Simulation summary

Cs<sub>2</sub>PaS<sub>4</sub>Y (space group P2/m); r2SCAN+rVV10; convex hull distance ΔE<sub>hull</sub> 30 meV atom⁻¹; cohesive energy of the solid 5.07 eV atom⁻¹; Fermi-level density of states 0.52 per eV per atom; band-structure Sommerfeld coefficient γ<sub>band</sub> 9.92 mJ/(mol K²); density 5.12 g/cm^3; DFT+SOC formation energy -1.932 eV atom⁻¹
Ta<sub>3</sub>V<sub>8</sub>Zr (space group P3m1); DFT-r2SCAN; convex hull distance ΔE<sub>hull</sub> 33 meV atom⁻¹; cohesive energy of the solid 5.65 eV atom⁻¹; Fermi-level density of states 1.16 per eV per atom; band-structure Sommerfeld coefficient γ<sub>band</sub> 32.9 mJ/(mol K²); density 9.44 g/cm^3; DFT+SOC formation energy -0.073 eV atom⁻¹
AuNaO<sub>4</sub>Pt (space group Imma); DFT-r2SCAN; convex hull distance ΔE<sub>hull</sub> 75 meV atom⁻¹; cohesive energy of the solid 3.79 eV atom⁻¹; Fermi-level density of states 0.58 per eV per atom; band-structure Sommerfeld coefficient γ<sub>band</sub> 9.52 mJ/(mol K²); density 8.36 g/cm^3; DFT+SOC formation energy -0.732 eV atom⁻¹
Al<sub>7</sub>Ba<sub>2</sub>Ga (space group P-4m2); DFT-r2SCAN; convex hull distance ΔE<sub>hull</sub> 16 meV atom⁻¹; cohesive energy of the solid 3.51 eV atom⁻¹; Fermi-level density of states 0.22 per eV per atom; band-structure Sommerfeld coefficient γ<sub>band</sub> 5.2 mJ/(mol K²); density 3.76 g/cm^3
YScCu2As4 (space group P4mm); DFT-r2SCAN; convex hull distance ΔE<sub>hull</sub> 14 meV atom⁻¹; cohesive energy of the solid 4.28 eV atom⁻¹; Fermi-level density of states 0.21 per eV per atom; band-structure Sommerfeld coefficient γ<sub>band</sub> 3.92 mJ/(mol K²); density 6.53 g/cm^3
CuGePdRh (space group F-43m); DFT-r2SCAN; convex hull distance ΔE<sub>hull</sub> 67 meV atom⁻¹; cohesive energy of the solid 4.65 eV atom⁻¹; Fermi-level density of states 0.60 per eV per atom; band-structure Sommerfeld coefficient γ<sub>band</sub> 5.60 mJ/(mol K²); density 10.67 g/cm^3
Sr2Mg4GaSn3 (space group P-4m2); DFT-r2SCAN; convex hull distance ΔE<sub>hull</sub> 42 meV atom⁻¹; cohesive energy of the solid 2.77 eV atom⁻¹; Fermi-level density of states 0.32 per eV per atom; band-structure Sommerfeld coefficient γ<sub>band</sub> 7.5 mJ/(mol K²); density 4.30 g/cm^3; DFT+SOC formation energy -0.463 eV atom⁻¹
Ba12Zn6Al (space group Im-3); DFT-r2SCAN; convex hull distance ΔE<sub>hull</sub> 57 meV atom⁻¹; cohesive energy of the solid 2.05 eV atom⁻¹; Fermi-level density of states 0.51 per eV per atom; band-structure Sommerfeld coefficient γ<sub>band</sub> 22.6 mJ/(mol K²); density 4.26 g/cm^3
N<sub>3</sub>S<sub>3</sub>Ti<sub>4</sub>V<sub>2</sub> (space group C2/c); DFT-r2SCAN; convex hull distance ΔE<sub>hull</sub> 134 meV atom⁻¹; cohesive energy of the solid 5.83 eV atom⁻¹; Fermi-level density of states 0.45 per eV per atom; band-structure Sommerfeld coefficient γ<sub>band</sub> 12.8 mJ/(mol K²); density 4.99 g/cm^3
Al<sub>3</sub>Ir<sub>2</sub>NiSc<sub>2</sub>Zr (space group Amm2); DFT-r2SCAN; convex hull distance ΔE<sub>hull</sub> 60 meV atom⁻¹; cohesive energy of the solid 5.71 eV atom⁻¹; Fermi-level density of states 0.68 per eV per atom; band-structure Sommerfeld coefficient γ<sub>band</sub> 14.31 mJ/(mol K²); density 7.84 g/cm^3; DFT+SOC formation energy -0.882 eV atom⁻¹
AsF<sub>6</sub>Hg<sub>2</sub> (space group C2/m); r2SCAN+rVV10; convex hull distance ΔE<sub>hull</sub> 1 meV atom⁻¹; cohesive energy of the solid 3.02 eV atom⁻¹; Fermi-level density of states 0.04 per eV per atom; band-structure Sommerfeld coefficient γ<sub>band</sub> 0.90 mJ/(mol K²); density 6.90 g/cm^3; DFT+SOC formation energy -1.910 eV atom⁻¹
Pd<sub>9</sub>RhTi<sub>2</sub> (space group P4/mmm); DFT-r2SCAN; convex hull distance ΔE<sub>hull</sub> 73 meV atom⁻¹; cohesive energy of the solid 4.72 eV atom⁻¹; Fermi-level density of states 0.56 per eV per atom; band-structure Sommerfeld coefficient γ<sub>band</sub> 15.8 mJ/(mol K²); density 10.83 g/cm^3
InRu<sub>6</sub>Ta<sub>5</sub> (space group P2/m); DFT-r2SCAN; convex hull distance ΔE<sub>hull</sub> 60 meV atom⁻¹; cohesive energy of the solid 7.03 eV atom⁻¹; Fermi-level density of states 0.65 per eV per atom; band-structure Sommerfeld coefficient γ<sub>band</sub> 18.4 mJ/(mol K²); density 14.23 g/cm^3; DFT+SOC formation energy -0.379 eV atom⁻¹
Sc8CoZn2 (space group C2/m); DFT-r2SCAN; convex hull distance ΔE<sub>hull</sub> 28 meV atom⁻¹; cohesive energy of the solid 3.82 eV atom⁻¹; Fermi-level density of states 0.56 per eV per atom; band-structure Sommerfeld coefficient γ<sub>band</sub> 14.4 mJ/(mol K²); density 4.00 g/cm^3
La<sub>2</sub>Pd<sub>3</sub>Si<sub>2</sub> (space group C2/m); DFT-r2SCAN; convex hull distance ΔE<sub>hull</sub> 95 meV atom⁻¹; cohesive energy of the solid 5.09 eV atom⁻¹; Fermi-level density of states 0.51 per eV per atom; band-structure Sommerfeld coefficient γ<sub>band</sub> 8.40 mJ/(mol K²); density 7.69 g/cm^3
NiPt5Al2 (space group Pbam); DFT-r2SCAN; convex hull distance ΔE<sub>hull</sub> 9 meV atom⁻¹; cohesive energy of the solid 5.74 eV atom⁻¹; Fermi-level density of states 0.45 per eV per atom; band-structure Sommerfeld coefficient γ<sub>band</sub> 8.48 mJ/(mol K²); density 15.93 g/cm^3; DFT+SOC formation energy -0.690 eV atom⁻¹